Simulation summary

hybrid DFT (HSE06) run on m-HfO₂, hafnium-site calcium (remark: the host may rearrange around Ca_Hf(0)) finished: net spin moment (charge 0) = 0 μB
hybrid DFT (HSE06) run on cubic ZnTe, zinc-site aluminum adjacent to tellurium-site chlorine (remark: Al_Zn–Cl_Te(-2) can rearrange into a lower defect; the host may rearrange around Al_Zn–Cl_Te(-2); Al_Zn–Cl_Te can rearrange into a lower defect) finished: net spin moment (charge -2) = 0 μB
hybrid DFT (HSE06) run on β-Ga2O3 (C2/m), Li on Ga's site next to interstitial Li finished: net spin moment (charge +1) = 2 μB, net spin moment (charge 0) = 1 μB, net spin moment (charge -1) = 0 μB
hybrid DFT (HSE06) run on monoclinic ZrO₂, oxygen-site carbon adjacent to oxygen-site fluorine (remark: C_O–F_O(+7) may not be converged) finished: net spin moment (charge +7) = 0 μB
hybrid DFT (HSE06) run on wurtzite GaN (P63mc), C on Ga's site next to Sc on Ga's site finished: net spin moment (charge +2) = 1 μB, net spin moment (charge +1) = 0 μB, net spin moment (charge 0) = 1 μB